Simulation summary

1. Ba₃Si₄ (space group #71): r2SCAN L* 65, a* coordinate in CIELAB color space -2, CIE 1976 b* coordinate -5, chroma in the CIE L*a*b* colour space 5
2. Na₂Pd₃Sn₅ (space group #36): r2SCAN average volume per atom 21.7 Å3/atom
3. Sc₄Ru₃In (space group #123), neutral indium monovacancy (VIn), 32-atom cell: r2SCAN avg. 1NN radial relaxation around the defect (+ outward, − inward) -0.054 Å, largest displacement of a host atom 0.131 Å
4. Ge3Si2C (space group P3m1), -1.5% uniaxial strain along [0001]: PBEsol average volume per atom 18.0 Å3/atom
5. KTaO₃/CaZrO₃ heterostructure, pseudomorphic on SrTiO₃(001): a dielectric-dependent hybrid + spin-orbit coupling valence band discontinuity ΔEv (positive if higher in KTaO₃) 0.096 eV, calculated band gap Eg of KTaO₃ 3.854 eV, calculated band gap Eg of CaZrO₃ 6.229 eV
6. In4AsP3 (space group Amm2), N on P's site, site 4d at 0 0.25 0.62, in the growth that favours it most: r2SCAN+rVV10 with HSE06 band edges defect formation enthalpy with the Fermi energy at midgap 1.56 eV
7. MgB₉N (space group #166), sulfur-on-nitrogen substitution (SN): HSE06 (remark: further charges may be stable) E(+/0) - E_VBM 2.34 eV, E_CBM - E(+/0) 0.03 eV
8. Bi₄In₉Ga₃S₂₄ (space group #6): r2SCAN shifted to the HSE06 gap + spin-orbit coupling refractive index at 589 nm for light polarized at 4° to a 2.98, n (λ = 589 nm, E nearly ⊥ ab) 3.02, b-axis refractive index at 589 nm 3.13
9. LaAgBr4 (space group C2/m): r2SCAN+rVV10 a-axis electron effective mass 1.6 mₑ, effective mass of electrons along the crystallographic b axis 1.7 mₑ
10. In2Po5 (space group C2/m): r2SCAN+rVV10 number of electrons in occupied 5s states per In atom 1.2, indium 5s band centre (filled states only, valence band top at zero) -5.40 eV, number of electrons in occupied 5p states per In atom 1.7, indium 5p band centre (filled states only, valence band top at zero) -4.14 eV, number of electrons in occupied 6p states per Po atom 4.1, polonium 6p band centre (filled states only, valence band top at zero) -2.24 eV
11. ScMn₂ Laves phase: r2SCAN0 average volume per atom 20.2 Å3/atom
12. La3LuAg4O4 (space group I4mm): r2SCAN near-Fermi-level density of states (DOS, window half-width ≈ 0.4 eV) 0.218 states/eV per atom, maximum zone-centre vibrational frequency of the computational cell 562.0 cm^-1